Calculated properties

SevenNet-0 (machine-learned potential) gives Mg2CdNi3Zn2 (Immm) a formation energy from the elements of -0.15 eV atom⁻¹.

DFT-r2SCAN gives GaAl3P3As (R3m) a formation energy from the elements of -0.66 eV atom⁻¹.

r²SCAN+rVV10 predicts that C9H5Cl3N2O (P2_1/c) has a formation energy from the elements of -0.07 eV atom⁻¹.

DFT-r2SCAN gives HfCuAl2 (P4/mmm) a formation energy from the elements of -0.39 eV atom⁻¹.

r²SCAN+rVV10 gives AgIn2Po3I (Cm) a formation energy from the elements of -0.26 eV atom⁻¹.

r²SCAN+rVV10 predicts that LaAuSbS (R-3m) has a formation energy from the elements of -1.25 eV atom⁻¹.

rVV10 predicts that W2Mo3S9Se (Cm) has a formation energy from the elements of -0.90 eV atom⁻¹.

r²SCAN+SOC predicts that Ta2V4C3 (P3m1) has a formation energy from the elements of -0.59 eV atom⁻¹.

DFT-HSE06 gives Cu2Ag (P-3m1) a formation energy from the elements of 0.10 eV atom⁻¹.

r²SCAN+rVV10 gives CsNbWN4 (R-3m) a formation energy from the elements of -0.80 eV atom⁻¹.

DFT-r2SCAN gives V3Fe5Zn2 (P4mm) a formation energy from the elements of -0.05 eV atom⁻¹.

DFT-PBEsol predicts that YHfZr2 (Cmmm) has a formation energy from the elements of 0.13 eV atom⁻¹.

LAK predicts that Sr2Mg2SiGe (P2_1/m) (remark: doubtful: it includes the strain energy of another functional's geometry) has a formation energy from the elements of -0.47 eV atom⁻¹.

DFT-r2SCAN gives AmTi2O6 (C2/m) a formation energy from the elements of -3.25 eV atom⁻¹.

r²SCAN+rVV10 predicts that AgAu2Te4 (I4_1/a) has a formation energy from the elements of -0.02 eV atom⁻¹.

DFT-r2SCAN gives Lu7Pd2Te2 (Imm2) a formation energy from the elements of -0.88 eV atom⁻¹.

r²SCAN+rVV10 predicts that Rb6SrCl8 (Fm-3m) has a formation energy from the elements of -2.39 eV atom⁻¹.

PET-OMat-S (machine-learned potential) gives K2NaLiZn2Se4 (C222) a formation energy from the elements of -0.99 eV atom⁻¹.

DFT-HSE06 gives Sc2Al3Ge (R-3m) a formation energy from the elements of -0.54 eV atom⁻¹.

DFT-r2SCAN gives Ba3Be3AsP2H3 (R3) a formation energy from the elements of -0.82 eV atom⁻¹.

HSE06+D3(BJ) predicts that a 2D slab of SbSe2 (R-3m) (1 layer) (remark: doubtful: it includes the strain energy of another functional's geometry) has a formation energy from the elements of 0.02 eV atom⁻¹.

RPA@r²SCAN gives Ba2AuP (R3m) a formation energy from the elements of -0.98 eV atom⁻¹.

DFT-r2SCAN predicts that AsTe (Fm-3m) has a formation energy from the elements of 0.15 eV atom⁻¹.

MACE-MPA-0 (machine-learned potential) gives Pd9AlSn2 (P4/mmm) a formation energy from the elements of -0.54 eV atom⁻¹.